U3MnK2O11 (R-3c); r2SCAN+U; opposite-spin valence band edge below the VBM: 0.45 eV; opposite-spin conduction band edge above the CBM: 0.03 eV